HSE06 gives In3GaP2As2 (Amm2, #38) a volume of the unit cell (16 atoms) of 410.5 Å³.

PET-OMAD-S (machine-learned potential) predicts that In3Ga3P4As2 (Cm, #8) has a unit cell volume (24 atoms) of 566.9 Å³.